Task: estimate the r2SCANh result for monoclinic Nb16O32PbSr7 (#8).
Answer: net magnetic moment 0.00 μB/formula unit

Q: What does r2SCAN give for orthorhombic MnN4ReSr2 (#59)?
A: The net magnetic moment is 0.00 μB/formula unit.

Task: estimate the r2SCAN result for monoclinic CrO16P2Sb6 (#5) (remark: another spin order may be lower).
Answer: net magnetic moment 2.0 μB/formula unit

Q: What does PBEsol give for tetragonal Al3CaFe2 (#123) (remark: doubtful: it relaxed to a cell whose proportions differ from the given one's by over 8%; another spin order may be lower)?
A: The net magnetic moment is 1.11 μB/formula unit.

Task: estimate the PBE result for orthorhombic Hf3Ni4Si4 (#71).
Answer: net magnetic moment 0.00 μB/formula unit

Task: estimate the r2SCAN+rVV10 result for rhombohedral BiRh3S6 (#148).
Answer: net magnetic moment 0.00 μB/formula unit

Q: What does HSEsol give for hexagonal Pd2Si (#189)?
A: The net magnetic moment is 0.00 μB/formula unit.

Q: What does MS2 give for cubic Be4CuPt (#216)?
A: The net magnetic moment is 0.00 μB/formula unit.

Q: What does r2SCAN give for Mn2BeAl (Fm-3m)?
A: The net magnetic moment is 6.34 μB/formula unit.

Q: What does rev-vdW-DF2 give for 2H-S2W?
A: The net magnetic moment is 0.00 μB/formula unit.

Q: What does r2SCAN give for tetragonal BiPd6Zn (#123)?
A: The net magnetic moment is 0.00 μB/formula unit.

Task: estimate the r2SCAN result for hexagonal AlLa3NiS7 (#173).
Answer: net magnetic moment 0.00 μB/formula unit